DFT results

ZrMoO5 (Pnma) was studied in r²SCANh, where its unit-cell volume (Z = 4) equals 436.8 Å³. Mg2SiO4 (P-3m1) was studied in HSE06 hybrid DFT, where its unit-cell volume equals 146.0 Å³, its number of formula units Z equals 2 and its volume per atom equals 10.43 Å³. Within r²SCANh, Ca7CuZn8O16 (Pmn2_1) is found to have a cell volume (64 atoms) of 742.4 Å³. Au7AgPdSn3 (Imm2) was studied in r2SCAN meta-GGA, where its volume of the conventional unit cell (Z = 2) equals 446.3 Å³ and its volume per atom equals 18.59 Å³. K2LiOs2O6 (R-3) was studied in SevenNet-l3i5 (machine-learned potential), where its conventional cell volume (hexagonal axes) equals 465.9 Å³ and its number of formula units Z equals 3. La2NSF (C2/m) was studied in DFT (PBEsol), where its unit cell volume equals 417.7 Å³, its number of atoms in the cell equals 20 and its volume per atom equals 20.89 Å³. Within r²SCAN+U+rVV10, Fr2MnBr4 (P2_1/m) is found to have a conventional cell volume (Z = 2) of 551.9 Å³ and a volume per atom of 39.42 Å³. Within DFT (PBEsol), fcc Ir is found to have a unit-cell volume of 56.10 Å³ and a number of atoms in the cell of 4. Pt3Se4Te2 (C2/m) was studied in rVV10, where its volume of the unit cell equals 423.3 Å³ and its number of formula units Z equals 2. Within optB86b-vdW, Ta2WMo (Fm-3m) is found to have a cell volume (16 atoms) of 267.1 Å³. Within DFT (PBEsol), Zr2PtNiSi4 (Pm) is found to have a unit-cell volume of 118.7 Å³, a number of atoms in the cell of 8 and a volume per atom of 14.84 Å³. Within rVV10, C4H11NO2Se (Pmn2_1) is found to have a volume of the unit cell of 338.2 Å³ and a number of formula units Z of 2.